formula & symmetry & method & result \\
\hline
Al$_{2}$CoMn & P4/mmm & SevenNet-l3i5 (machine-learned potential) & conventional cell volume (Z = 1) 49.35 Å³ \\
MoP$_{4}$Ta$_{2}$Zr & P3m1 & vdW-DF3-opt1 & volume of the conventional unit cell (Z = 1) 127.9 Å³; volume per atom 15.98 Å³ \\
Ag$_{3}$LiS$_{2}$Se$_{2}$Ti & Cmm2 & PBEsol+U & conventional cell volume (18 atoms) 422.7 Å³; volume per atom 23.48 Å³ \\
MnAu2Ag6 & P-1 & PBEsol & cell volume (9 atoms) 148.2 Å³ \\